DFT results

Compound & Symmetry & Case & Method & Result \\
\hline
LiIO₄ & P2₁/c, #14 & - & HSE06 hybrid DFT & theoretical bandgap 2.59 eV \\
Ba2Au15As2 & C2/m & no spin & r2SCAN meta-GGA & density ρ 14.03 g/cc; cohesive energy of the solid 3.48 eV atom⁻¹; density of states at the Fermi level 0.301 per eV per atom \\
LaP & Cmcm & - & DFT (PBE) & magnetization M 0.00 Bohr magnetons per atom \\
Mn₂OTe & P4/mmm, #123 & - & r2SCAN meta-GGA & magnetization M 0.00 Bohr magnetons per atom \\
TaWMoN₃ & P3m1, #156 & - & SevenNet-0 (machine-learned potential) & lowest optical phonon frequency at Γ (imaginary shown as negative) 50.20 cm⁻¹ \\
purple plague (AuAl₂) & - & (110) biaxial strain, ε = +0.8% & DFT (PBEsol) & lowest optical phonon frequency at Γ (imaginary shown as negative) 223.2 cm⁻¹; λ 0.333; electronic MFP λ_e (T = 300 K) 18.46 nm \\
ScTi₂Se₄ & C2/m, #12 & double counting: fixed, kelvin: 600 & PBEsol+DMFT at 600 K with a fixed double counting, paramagnetic & DMFT-calculated electronic gap of the paramagnet 0.0 eV; DMFT mass enhancement 1.7; DMFT Sommerfeld coefficient per mole of formula units 28.0 mJ/(mol K²); largest long-lived local moment along one axis in paramagnetic DMFT 0.6 Bohr magnetons; maximum DMFT instantaneous local moment √⟨m_z²⟩ 1.66 Bohr magnetons \\
ScOI & P2₁/c, #14 & - & r2SCAN, of the electrons alone & Δn 0.225; refractive index (RI) 2.141 \\
stannite-type Cu₂CdSnTe₄ & - & - & HSE06 hybrid DFT & theoretical min. direct gap 0.71 eV \\
YMn2GeC & Cmcm & - & r2SCAN meta-GGA & ΔE_f -0.45 eV atom⁻¹ \\
Si: silicon with 1 C, 1 P and 1 H added, and 1 Si removed, in charge state +2, structure 6e0808 & - & - & r2SCAN meta-GGA & energy relative to the starting structure 0.01 eV \\
Mg₂AlSbSe₅ & P3m1, #156 & - & DD-RSH-CAM with spin-orbit coupling & theoretical bandgap 1.52 eV \\